Computed values

Calculations on cubic ordered W3Ge0.5Si0.5 (Pm-3) with DFT (r2SCAN) yield a unit cell volume of 120.4 Å³ and a number of atoms in the cell of 8.
Calculations on monoclinic Fe2 Pd8 Pt1 (C2/m) with DFT-PBEsol yield a unit cell volume (22 atoms) of 311.9 Å³ and a volume per atom of 14.18 Å³.
With LAK, we obtain for rock-salt PbSe (Fm-3m) a unit cell volume (Z = 4) of 253.2 Å³.
Calculations on ZrAl2 (P6/mmm) with PET-OMAD-S (machine-learned potential) yield a unit cell volume (Z = 1) of 53.19 Å³.
With vdW-DF3-opt2, we obtain for elpasolite Cs2NaBiCl6 a unit cell volume of 1252 Å³, a number of atoms in the cell of 40 and a volume per atom of 31.31 Å³.
Calculations on rock-salt LaS (Fm-3m) with PET-OMat-S (machine-learned potential) yield a unit cell volume (Z = 4) of 203.1 Å³ and a volume per atom of 25.39 Å³.
Calculations on Sn5SSe4 (R-3m) with DFT-PBEsol yield a unit cell volume (hexagonal axes) of 772.8 Å³ and a number of formula units Z of 3.
With r2SCAN+rVV10, we obtain for orthorhombic Al2 Mg1 O6 Ti1 (Pna21) a unit cell volume (Z = 4) of 392.8 Å³.